According to DD-r2SCANH, tetragonal S2Si (space group P42/nmc) has a calculated band gap Eg of 3.23 eV.

According to r2SCAN+rVV10, monoclinic Cu3O5Zn2 (space group C2/m) has a calculated band gap Eg of 1.15 eV.